DFT results

cubic RbBH4 (F-43m) | revTPSS | unit cell volume: 339.4 Å³ | number of formula units Z: 4
Pd8Cu (I4/mmm, tetragonal) | WC | cell volume V (18 atoms): 257.2 Å³
Pt3Cd (Pm-3m, cubic) | r²SCAN | conventional cell volume: 64.60 Å³ | number of formula units Z: 1
CaZr2Rh3 (P4/mmm, tetragonal) | r²SCAN | volume of the conventional unit cell (6 atoms): 112.5 Å³ | volume per atom: 18.75 Å³
BeGa2Te2 (P3m1, trigonal) | r2SCAN+rVV10 | volume of the unit cell: 128.2 Å³ | number of atoms in the cell: 5
Fe9Rh3B4 (Pm, monoclinic) | GGA-PBE | unit cell volume: 167.2 Å³ | number of atoms in the cell: 16 | volume per atom: 10.45 Å³
Fe(N2H5)2(SO4)2 (P-1) | r2SCAN+rVV10 | unit-cell volume (25 atoms): 212.8 Å³
RbIn2 (Imma, orthorhombic) | DFT-LDA | cell volume V (Z = 4): 373.9 Å³ | volume per atom: 31.16 Å³
Hf2Ni4ZnAl (P-3m1, trigonal) | r2SCAN-L | unit cell volume (Z = 1): 113.8 Å³ | volume per atom: 14.23 Å³
CoPd3 (P4/mmm, tetragonal) | EAM (force field) | unit cell volume: 56.66 Å³ | number of atoms in the cell: 4
KLi2As (R-3m) | PET-OMat-S (machine-learned potential) | volume of the unit cell (hexagonal axes): 291.3 Å³ | number of atoms in the cell: 12
La2Co4GeSb3 (P-4m2, tetragonal) | GGA-PBEsol | cell volume V: 185.4 Å³ | number of atoms in the cell: 10